Computed values

SnGe (No. 186); DFT (PBE); volume of the conventional unit cell (4 atoms) 119.3 Å³
Tl2PbBr2I2 (No. 12); HSE06 hybrid DFT; volume of the conventional unit cell 570.1 Å³; number of formula units Z 2
K2CuMoF6 (P21/c); r²SCAN+U; volume of the conventional unit cell 305.6 Å³; number of atoms in the cell 20
Ni5S4 (No. 121); r2SCAN meta-GGA; volume of the conventional unit cell 259.7 Å³; number of atoms in the cell 18
BiLaO3 (No. 161); MACE-MPA-0 (machine-learned potential); volume of the conventional unit cell (hexagonal axes, Z = 6) 533.8 Å³; volume per atom 17.79 Å³
HfZrTi2O8 (C222); MACE-MPA-0 (machine-learned potential); volume of the conventional unit cell 317.1 Å³; number of atoms in the cell 24; volume per atom 13.21 Å³
Li7Cu (No. 47); PET-OMat-S (machine-learned potential) (remark: doubtful: it relaxed to a cell whose proportions differ from the given one's by over 8%); volume of the conventional unit cell 140.3 Å³; number of atoms in the cell 8; volume per atom 17.54 Å³
YAlPAs (Cc); HSE06 hybrid DFT; volume of the conventional unit cell (16 atoms) 355.5 Å³
NaTlMg2Cl6 (No. 162); r²SCAN+rVV10; volume of the conventional unit cell 262.0 Å³; number of formula units Z 1
Sc2ZrIn (No. 119); MACE-MPA-0 (machine-learned potential); volume of the conventional unit cell 182.7 Å³; number of formula units Z 2; volume per atom 22.83 Å³
ErAG (Er3Al5O12); SCAN; volume of the conventional unit cell (160 atoms) 1686 Å³
Nb6AlBi (P4/mmm); DFT (PBEsol); volume of the conventional unit cell 459.1 Å³; number of atoms in the cell 24; volume per atom 19.13 Å³